## SrV$_2$O$_6$ (No. 12)
GGA-PBEsol results
lowest optical phonon at the zone centre (negative if imaginary): 92.18 cm⁻¹
mean electronic relative permittivity: 5.073
long-wavelength refractive index (mean over directions): 2.252

## NiPdAs (No. 129)
r²SCAN results
resistivity times mean free path along worst axis: 10.8 ×10⁻¹⁶ Ω m²

## AgZn2AlTe4 (I-42m), holes
HSE06 with spin–orbit coupling results
highest power factor over relaxation time (300 K): 5.9 ×10¹⁰ W/(m K² s)
highest power factor over relaxation time (600 K): 18 ×10¹⁰ W/(m K² s)
highest power factor over relaxation time (900 K): 33 ×10¹⁰ W/(m K² s)

## C$_2$H$_5$LiS (No. 14)
r2SCAN+rVV10 results
vibrational free energy (50 K): 200 meV/atom
vibrational free energy (100 K): 199 meV/atom
vibrational free energy (200 K): 192 meV/atom
vibrational free energy (298 K): 181 meV/atom
vibrational free energy (600 K): 125 meV/atom
vibrational free energy (1000 K): 12 meV/atom

## Pt$_5$NiSnSi$_2$ (No. 119)
PET-OMat-S (machine-learned potential) results
shear modulus (Hill average): 53.56 GPa
Young's modulus (Hill average): 144.8 GPa
elastic constant C11: 226.8 GPa
elastic constant C12: 164.4 GPa
elastic constant C13: 116.0 GPa
elastic constant C33: 229.7 GPa

## (1 0 0)-oriented BaSn$_2$S$_4$ surface (No. 62), top layer S, then 2 Sn, from the bulk band edges
r2SCAN+rVV10 results
surface electron affinity: 3.97 eV

## Ca6MgIn (I4/mmm)
r²SCAN results
interband ε2 (0.5 eV): 67
interband ε2 (0.75 eV): 36
interband ε2 (1 eV): 31
interband ε2 (1.25 eV): 18
interband ε2 (1.5 eV): 9.1
interband ε2 (2 eV): 4.3

## K$_2$NiFe(CN)$_6$ (No. 225)
HSE results
electronic permittivity: 2.77
refractive index: 1.66
birefringence: 0.000
reflectance below the gap: 0.062
electronic polarisability: 23.2 Å³ per formula unit

## ScSbO$_3$ (No. 160)
GGA-PBEsol results
lowest optical phonon at the zone centre (negative if imaginary): 162.2 cm⁻¹
mean electronic relative permittivity: 4.872
long-wavelength refractive index (mean over directions): 2.207
birefringence (extraordinary less ordinary index): -0.132

## Ba$_2$SrAl$_2$P$_4$ (No. 12)
r2SCAN+rVV10 results
elastic constant (C44): 19.3 GPa
elastic constant (C55): 22.3 GPa
elastic constant (C66): 35.1 GPa
elastic constant (C15): 5.5 GPa
elastic constant (C25): 0.9 GPa
elastic constant (C35): 11.8 GPa

## TiFeCoSi (No. 216)
r²SCAN results
log moment slope with log volume: 2.31
hydrostatic bulk modulus: 209 GPa

## AgBSe$_2$ (No. 2)
r2SCAN+rVV10 results
elastic constant (C11): 33.7 GPa
elastic constant (C12): 14.1 GPa
elastic constant (C13): 7.4 GPa
elastic constant (C22): 48.4 GPa
elastic constant (C23): 9.9 GPa
elastic constant (C33): 22.4 GPa

## C$_{10}$H$_{10}$Cl$_2$N$_2$O$_4$ (No. 14)
r2SCAN+rVV10 results
electron mass (along b): 1.1 m_e
electron mass (along c): 13 m_e

## YPt$_2$Sn, slab model of the (10-10) surface, about 12 Å thick, with Au for the outermost Pt
HSE results
density of states within about 0.2 eV of the Fermi level: 0.384 states/eV per atom

## TiZn$_{12}$ (No. 139)
r²SCAN results
bulk modulus: 102 GPa

## Rb$_2$TaBr$_6$ (No. 225)
HSE results
density of states within about 0.2 eV of the Fermi level: 0.987 states/eV per atom

## KI (No. 225)
r2SCAN0 results
calculated least direct gap: 5.96 eV
measured: band gap = 6.0 eV (rocksalt)

## Nb$_2$PdGa (No. 123)
r²SCAN results
mean Bader basin volume (Nb): 15.2 Å³
mean Bader basin volume (Pd): 18.8 Å³
mean Bader basin volume (Ga): 15.5 Å³

## Hf$_3$Mn$_4$Ge$_4$ (No. 71)
r²SCAN results
energy of formation: -0.47 eV per atom

## WCu$_3$ (No. 221), on the lattice of WRu3
HSE results
net moment: 0.53 μB per atom

## rock salt GdAs
revPBE+D3 results
calculated band gap: 0.00 eV

## YNiGa$_3$Al (No. 63)
r²SCAN results
absorption of a small sphere in water (400 to 700 nm): 12 μm²/μm³
absorption of a small sphere in water (700 to 1350 nm): 4.4 μm²/μm³

## MoPd3 (R-3m), +6.75% shear strain between [1-100] and [11-20]
EAM (force field) results
lowest optical phonon at the zone centre (negative if imaginary): 50.78 cm⁻¹

## InSe3 (P1), sheet, 2 layers
rVV10 results
cleavage energy: 0.39 J/m²

## InCrFBrCl (No. 47), 1 + 1 superlattice
GGA-PBEsol results
volume: 21.2 Å³ per atom

## Pb$_2$TeI$_2$ (No. 164)
r2SCAN+rVV10 results
electron mass (in the ab plane): 0.21 m_e
electron mass (along c): 2.1 m_e

## CeTe4Br6 (C2/m)
r2SCAN+rVV10 results
electrons per atom (filled shells, Br 4p): 5.3
band centre from the valence band top (filled shells, Br 4p): -1.63 eV

## Zr$_3$Cu$_2$Zn (No. 65)
r²SCAN results
electrons per atom (filled shells, Zr 4d): 3.3
band centre from the Fermi level (filled shells, Zr 4d): -1.90 eV
electrons per atom (filled shells, Cu 3d): 9.6
band centre from the Fermi level (filled shells, Cu 3d): -3.35 eV
electrons per atom (filled shells, Zn 3d): 9.9
band centre from the Fermi level (filled shells, Zn 3d): -7.31 eV

## WTe$_2$ (No. 187), -0.5% biaxial strain in the (0001) plane
rev-vdW-DF2 results
energy relative to the unstrained cell: 0.629 meV/atom
mean in-plane stress, positive in tension: -0.745 GPa

## PuSF (No. 129)
r²SCAN results
energy of formation: -3.07 eV per atom

## MgZr$_3$Pd$_4$ (No. 139)
r²SCAN results
electrons per atom (filled shells, Zr 4d): 3.0
band centre from the Fermi level (filled shells, Zr 4d): -2.35 eV
electrons per atom (filled shells, Pd 4d): 9.3
band centre from the Fermi level (filled shells, Pd 4d): -3.68 eV

## NpAm6O12 (R-3)
r2SCAN+U results
mean Bader basin volume (Np): 15.8 Å³
mean Bader basin volume (Am): 17.5 Å³
mean Bader basin volume (O): 13.8 Å³